crystal; symmetry; method; result
UScB4; P6/mmm; r2SCAN meta-GGA; unit cell volume (6 atoms) 63.54 Å³
tetragonal Ta8NiPt3; P422; vdW-DF-cx; conventional cell volume (Z = 1) 202.6 Å³
Co2Th3Te4; I-42d; GGA-PBE; "volume of the unit cell 874.8 Å³; number of formula units Z 4"
cubic BaSrYSbO6; F-43m; r2SCAN meta-GGA; "cell volume V 586.8 Å³; number of atoms in the cell 40"
MgHg3S4; P-43m; PET-OMAD-S (machine-learned potential); "volume of the unit cell 196.3 Å³; number of formula units Z 1; volume per atom 24.54 Å³"
triclinic AgBiSiSe4; P1; r2SCAN meta-GGA; "cell volume V 586.6 Å³; number of formula units Z 3; volume per atom 27.93 Å³"
tetragonal W2IrPtNi2; P4mm; HSE06 hybrid DFT; "cell volume 81.57 Å³; number of atoms in the cell 6"
monoclinic ZrNbO3N; P2_1/c; HSE06 hybrid DFT; volume of the unit cell (Z = 4) 256.1 Å³
monoclinic BiCdO2Cl; P2_1/m; r2SCAN+rVV10; "unit cell volume 185.3 Å³; number of atoms in the cell 10; volume per atom 18.53 Å³"
cubic Cs2PdCuF6; Fm-3m; PET-MAD-S 1.6 (machine-learned potential); "unit cell volume 616.3 Å³; number of atoms in the cell 40"
trigonal Sr2Ni4GeSi; P-3m1; r2SCAN meta-GGA; "unit cell volume 149.3 Å³; number of formula units Z 1; volume per atom 18.66 Å³"
tetragonal GeH4; I4/mmm; r2SCAN+D4; "unit cell volume 91.60 Å³; number of atoms in the cell 10"
orthorhombic AgSc2O2(PO4); P2_12_12_1; r2SCAN+rVV10; "unit cell volume 474.4 Å³; number of atoms in the cell 40"
orthorhombic ordered Sn0.4Si0.1Ge0.5; Imm2; r2SCAN meta-GGA; "volume of the unit cell 545.2 Å³; number of atoms in the cell 20; volume per atom 27.26 Å³"
tetragonal HgB2S4; I-4; r2SCAN meta-GGA; cell volume (14 atoms) 242.2 Å³
Fe2V3P6O24Te; P1; r2SCAN+U; volume of the conventional unit cell (36 atoms) 443.5 Å³